Simulation summary

[r2SCAN] Pd6C in C2/c, monoclinic: cell volume V (28 atoms) = 391.2 Å³, volume per atom = 13.97 Å³
[r2SCAN] rock-salt niobium(IV) carbide in Fm-3m, cubic: cell volume V (8 atoms) = 90.01 Å³
[r2SCAN] Cd6Se3STe2 in C2, monoclinic: cell volume V (Z = 2) = 725.8 Å³
[r2SCAN+U] La2CoGaO6 in R-3, rhombohedral: cell volume V (hexagonal axes, Z = 3) = 340.8 Å³
[PET-MAD-S 1.6 (machine-learned potential)] Rb2PtH6 in Fm-3m: cell volume V = 612.6 Å³, number of atoms in the cell = 36
[r2SCAN] LiSr4B3N6 in Im-3m, cubic: cell volume V (Z = 2) = 412.7 Å³
[PBEsol] MoN (molybdenum mononitride) in Pnma, orthorhombic: cell volume V = 158.2 Å³, number of formula units Z = 8
[PET-OMat-S (machine-learned potential)] KNaBr3 in R-3c, rhombohedral: cell volume V (hexagonal axes, 30 atoms) = 1006 Å³
[r2SCAN] Ag2Au9In in C2/m: cell volume V (24 atoms) = 426.2 Å³
[r2SCAN+U+rVV10] MnFe2O4 (manganous ferrite) in R-3m, rhombohedral: cell volume V (hexagonal axes) = 238.6 Å³, number of atoms in the cell = 21
[r2SCAN] Ta2MnCo3 in P63/mmc, hexagonal: cell volume V (12 atoms) = 155.8 Å³
[PBE+U] Pb3SnTi2O9 in P4/mmm, tetragonal: cell volume V = 196.0 Å³, number of atoms in the cell = 15